Simulation summary

1. Al4Zn3Ca (P4/mmm, tetragonal): DFT (r2SCAN) real part ε_1 of the complex permittivity for 633 nm light 14, imaginary permittivity ε″ at 633 nm 24